When Y2N (P-3m1) is calculated with r²SCAN+rVV10, the volume-normalized absorption cross section of a small nanosphere in water (400–700 nm) is 23 μm²/μm³ and the volume-normalized absorption cross section of a small nanosphere in water (700–1350 nm) is 11 μm²/μm³.